Simulation summary

Crystal & Symmetry & Functional & Conventional cell volume [Å³] & Number of formula units Z & Volume per atom [Å³] \\
\hline
TiCo$_3$ & No. 139 & CHGNet 0.3.0 (machine-learned potential) & 93.18 & 2 & 11.65 \\